- Ni2GaGe in P63/mmc: DFT-PBEsol lowest q = 0 optical phonon frequency ν_opt (minus sign if imaginary) 18.22 cm⁻¹, basal-plane resistivity due to electron-phonon scattering at 300 K 11.84 uOhm cm, phonon-limited resistivity along the c axis at 300 K 19.21 uOhm cm, λ 0.285, electron mean free path λ (300 K) 9.879 nm
- Cd4HgSe5 in I-4: PET-OMAD-S (machine-learned potential) lowest q = 0 optical phonon frequency ν_opt (minus sign if imaginary) 34.51 cm⁻¹, average κ_L at 300 K 2.185 W m-1 K-1, κ_ph(300 K) perpendicular to the c axis 2.192 W m-1 K-1, c-axis κ_lat at 300 K 2.171 W m-1 K-1, κ_l,avg (300 K, no isotope scattering) 2.199 W m-1 K-1
- Sr₂NiIrO₆ in P2₁/c, no. 14: DFT-HSE06 calculated band gap 2.00 eV
- Y₄N₂Se₂S in C2/m, no. 12: DFT-r2SCAN (remark: without LO-TO splitting) top zone-centre optical mode 658 cm⁻¹
- SiC(110) [F-43m]/LuN(100) heterostructure: r²SCAN+rVV10 with HSE06 band edges valence band offset (SiC relative to LuN) -0.66 eV, conduction band offset (SiC relative to LuN) 0.50 eV
- Ba₂HfTe₄ in P2₁/m, no. 11: r²SCAN+rVV10 formation enthalpy -1.55 eV atom⁻¹
- SrAgPb₂Cl₈ in P2/m, no. 10: r²SCAN+rVV10 free-carrier plasma energy without interband screening 1.51 eV, minimum unscreened ħω_p over polarizations 0.16 eV, lowest plasmon energy 1.25 eV, threshold photon energy ħω_ib for interband absorption 1.65 eV, above-plasmon transparency window width 0.41 eV, α_s (opaque sample) 84 %
- TiNbRu₂ in P4/mmm, no. 123: DFT-r2SCAN interband ε_2 averaged over 800–2500 nm 42
- YNi₄Sn in Cmmm, no. 65: vdW-DF3-opt1 volume 14.8 Å³ per atom
- BaGeAs₂O₈ in C2/m, no. 12, -1% biaxial strain in the (001) plane: GW (G0W0 from r²SCAN) calculated band gap 6.14 eV
- MgZn₂F₆ in P-31m, no. 162, electrons in the conduction band: HSE06 + spin-orbit coupling S at carrier concentration 1e+18 cm⁻³ and T = 600 K -494 μV/K, S at carrier concentration 1e+19 cm⁻³ and T = 600 K -299 μV/K, S at carrier concentration 1e+20 cm⁻³ and T = 600 K -124 μV/K
- AgAu₅Bi in P4/mmm, no. 123: DFT-r2SCAN C11 117 GPa, C12 102 GPa, C13 96.9 GPa, C33 134 GPa, C44 21.5 GPa, C66 34.7 GPa
- ZrN(100) on Ni₃S₂(10-11): r²SCAN+rVV10 ideal work of separation 2.03 J/m2, shortest film–substrate distance 1.95 Å, contact potential difference V_CPD -2.61 eV
- sanbornite (BaSi₂O₅): DFT-r2SCAN (remark: without LO-TO splitting) top zone-centre optical mode 1130 cm⁻¹
- Th₂N₂Te in I4/mmm, no. 139, at 300 K: DFT-r2SCAN third-order anharmonic force in classically sampled thermal configurations as a percent of the harmonic force 12, Γ_4ph as a percentage of Γ_total for heat-carrying phonons 14, 100 × κ_C/(κ_P + κ_C) 1
- CaAu₄Si₂ in Cmmm, no. 65: DFT-r2SCAN (remark: metallic, and in good metals electrons carry most of the heat) bulk/shear modulus ratio 4.00, speed of sound (longitudinal) 3.50 km s⁻¹, transverse acoustic velocity 1.52 km s⁻¹, average speed of sound 1.71 km s⁻¹, Debye temperature T_D 193 K, minimum lattice thermal conductivity 0.52 W m-1 K-1
- ZrHgSe₂ in R-3m, no. 166: AM05 volume 25.5 Å³ per atom
- PuTaO6 in C2/m: DFT-HSE06 calculated direct gap E_g^dir 2.24 eV
- SrCaCdF6 in P-6: DFT-r2SCAN mass density 5.14 g/cm3, energy above the lowest-energy combination of other phases 52 meV/atom, cohesive energy E_c 4.73 eV atom⁻¹
- Ta₂Mo₂C₃ in C2/m, no. 12: DFT-r2SCAN C46 -13.6 GPa
- NbMoS₄ in Pmmn, no. 59, 2D sheet, 1 layer: rev-vdW-DF2 energy of cleavage 0.41 J/m2
- ordered Sr₂Zn₀.₅Cd₀.₅Bi₂ in Cm, no. 8: vdW-DF-cx formation enthalpy -0.72 eV atom⁻¹
- SiS2 in I-42d: DFT-HSE06 calculated direct gap E_g^dir 3.98 eV, mass density 2.00 g/cm3, energy above the lowest-energy combination of other phases 45 meV/atom [lab value: SiS2 (Ibam): density = 2020 kg/m³ (298 K)]
- TiAl(110) on ZnAs₂(100): r²SCAN+rVV10 shortest film–substrate distance 2.44 Å, interfacial dipole 0.24 eV